At the PBEsol level, Ti2Pd3NiGe3 (Amm2) shows a volume of 14.9 Å³ per atom.
According to MACE-MPA-0 (machine-learned potential), BaOsGeO6 (P-31m) has a volume of 15.4 Å³ per atom.